First-principles data

TiCoRhPt (Pmmm) | r2SCAN | G-modulus 114 GPa | modulus of elasticity 292 GPa | Poisson's ratio ν 0.28 | density ρ 12.2 g/cm3 | bulk modulus under hydrostatic loading 220 GPa | AU 0.70
TaMo2 (Cmcm) | r2SCAN | G-modulus 113 GPa | modulus of elasticity 294 GPa